[r²SCAN] tetragonal Co9Si4B2 (I-42m, tetragonal): unit-cell volume = 298.5 Å³, number of formula units Z = 2
[r²SCAN] triclinic Pb5CdS2Se4 (P1, triclinic): unit-cell volume (12 atoms) = 333.6 Å³
[HSE06+D3(BJ)] triclinic Ti4Se6TeS (P1, triclinic): unit-cell volume = 247.0 Å³, number of formula units Z = 1, volume per atom = 20.59 Å³
[GGA-PBEsol] rhombohedral Sc5SeP4 (R-3m, rhombohedral): unit-cell volume (hexagonal axes) = 552.7 Å³, number of formula units Z = 3, volume per atom = 18.42 Å³
[PET-OMat-S (machine-learned potential)] tetragonal intermetallic IrCu (P4/nmm, tetragonal): unit-cell volume = 53.36 Å³, number of formula units Z = 2
[GGA-PBE] trigonal strontium gallium tin hydride SrGaSnH (P3m1, trigonal): unit-cell volume = 92.01 Å³, number of atoms in the cell = 4
[r²SCAN] orthorhombic yttrium cobalt silicide YCoSi2 (Cmcm, orthorhombic): unit-cell volume (16 atoms) = 254.4 Å³, volume per atom = 15.90 Å³
[r2SCAN+rVV10] monoclinic palladium ruthenium fluoride PdRuF7 (P2_1, monoclinic): unit-cell volume (18 atoms) = 246.6 Å³, volume per atom = 13.70 Å³
[r2SCAN+rVV10] NaSr2CdSnBi (P3m1): unit-cell volume (6 atoms) = 183.9 Å³
[GGA-PBE] hexagonal nickel aluminum silicide Ni2Al2Si (P6_3/mmc, hexagonal): unit-cell volume (10 atoms) = 142.1 Å³, volume per atom = 14.21 Å³
[HSE] defect chalcopyrite Ga2ZnS4: unit-cell volume (14 atoms) = 297.8 Å³, volume per atom = 21.27 Å³
[PET-OMat-S (machine-learned potential)] hexagonal intermetallic ScPd2Ga (P6_3/mmc, hexagonal): unit-cell volume = 139.6 Å³, number of atoms in the cell = 8
[r2SCAN+rVV10] Rb3K2As4 (C2/m): unit-cell volume = 607.0 Å³, number of atoms in the cell = 18
[r2SCAN+rVV10] Li2HgSn2F12 (P312): unit-cell volume (Z = 1) = 209.3 Å³
[r²SCAN] tetragonal intermetallic HfNbRh6 (P4/mmm, tetragonal): unit-cell volume (Z = 1) = 117.8 Å³
[r²SCAN] monoclinic gold scandium ruthenium oxide Au2ScRuO6 (P2/m, monoclinic): unit-cell volume = 124.5 Å³, number of formula units Z = 1, volume per atom = 12.45 Å³
[PET-OMat-S (machine-learned potential)] Co4SiGe3 (R3): unit-cell volume (hexagonal axes) = 289.7 Å³, number of formula units Z = 3
[r2SCAN+D3(BJ)] orthorhombic intermetallic SrIn5Pd2 (Immm, orthorhombic): unit-cell volume = 370.4 Å³, number of formula units Z = 2
[GGA-PBEsol] SrSiSO6 (P312): unit-cell volume (Z = 1) = 99.33 Å³, volume per atom = 11.04 Å³
[r²SCAN] monoclinic ordered CoGe0.5Si0.5 (P2_1, monoclinic): unit-cell volume (8 atoms) = 90.01 Å³, volume per atom = 11.25 Å³
[LDA] monoclinic intermetallic Ba4MgZn3Al2 (Cm, monoclinic): unit-cell volume (20 atoms) = 553.2 Å³
[r²SCAN] tetragonal niobium chromium carbide Nb2Cr2C3 (P4/mmm, tetragonal): unit-cell volume = 161.8 Å³, number of formula units Z = 2
[r²SCAN] tetragonal intermetallic YMg4Pd2 (P4_2/mnm, tetragonal): unit-cell volume = 289.7 Å³, number of atoms in the cell = 14
[r²SCAN] hexagonal silver barium nitride AgBa3N (P6_3/mmc, hexagonal): unit-cell volume (10 atoms) = 346.2 Å³
[GGA-PBEsol] tetragonal calcium ruthenium arsenide CaRu2As2 (I4/mmm, tetragonal): unit-cell volume (Z = 2) = 176.7 Å³
[r2SCAN+D3(BJ)] monoclinic magnesium mercury chloride MgHg2Cl6 (C2/m, monoclinic): unit-cell volume (18 atoms) = 443.8 Å³
[GGA-PBEsol] orthorhombic gallium scandium indium nitride GaScInN3 (Imm2, orthorhombic): unit-cell volume (12 atoms) = 133.7 Å³
[GGA-PBEsol] Si4C2SnGe (Pm): unit-cell volume (8 atoms) = 132.9 Å³
[r2SCAN+rVV10] monoclinic lutetium indium phosphide Lu2In3P5 (P2_1/c, monoclinic): unit-cell volume (Z = 8) = 1842 Å³
[r²SCAN] cubic intermetallic WAu7 (Im-3m, cubic): unit-cell volume (16 atoms) = 276.7 Å³
[HSE] orthorhombic CuPS (Pmn2_1, orthorhombic): unit-cell volume (Z = 2) = 97.44 Å³, volume per atom = 16.24 Å³
[GFN1-xTB (tight binding)] monoclinic ordered Si0.5Ge0.5 (Cm, monoclinic): unit-cell volume = 369.7 Å³, number of atoms in the cell = 16